Simulation summary

PBEsol+DMFT gives cubic Co₇Au (Fm-3m, No. 225) a Sommerfeld coefficient γ of 212.32 mJ/(mol K²). r2SCAN predicts that Sc4RhCu2Zn (R-3m) has an energy above the ground-state hull of 2 meV per atom, a cohesive energy of 4.35 eV/atom, a density of states at the Fermi level of 0.61 per eV per atom, an unrenormalized Sommerfeld coefficient γ0 of 11.52 mJ/(mol K²) and a volumetric mass density of 5.72 g/cm^3. PBEsol+DMFT gives hexagonal Ti₅Al₄ (P6₃/mcm, No. 193) a Sommerfeld coefficient γ of 25.470 mJ/(mol K²). PBEsol+DMFT gives cubic HfFeIrIn (F-43m, No. 216) a Sommerfeld coefficient γ of 2.680 mJ/(mol K²).